triclinic Ni7Pt2Cu (P-1, #2) by r²SCAN → average volume per atom 11.8 Å3/atom
orthorhombic CN (Pnnm, #58), +0.5% biaxial strain in the (010) plane by GGA-PBEsol → average volume per atom 6.2 Å3/atom